- Au2GeSb in Pmmn: PBEsol ΔHf 0.00 eV per atom
- BeTi3B6O16 in R3m, No. 160: r²SCAN+U ΔHf -2.85 eV per atom
- Na2HF in P4/mmm, No. 123: RPA@r²SCAN ΔHf -1.64 eV per atom
- NbMnFeSn in F-43m, No. 216: PBEsol ΔHf -0.14 eV per atom
- Rh3NiGa2 in Cmmm, No. 65: r²SCAN ΔHf -0.52 eV per atom
- Cd2ZnBe7Te10 in Pmm2: r²SCAN+rVV10 ΔHf -0.44 eV per atom
- Sc4RhPd2 in R-3m: r²SCAN ΔHf -0.80 eV per atom
- BeHg2ZnS4 in P3m1: PET-OMAD-S (machine-learned potential) ΔHf -0.48 eV per atom
- Li5Ta6Se12 in P-31m, No. 162: r²SCAN ΔHf -1.10 eV per atom
- C17H16BrNO3S in P-1: r²SCAN+rVV10 ΔHf -0.15 eV per atom
- BaCr10O15 in Cmce, No. 64: r²SCAN+U ΔHf -2.34 eV per atom
- KYTeSe in R3m, No. 160: r²SCAN+rVV10 ΔHf -1.85 eV per atom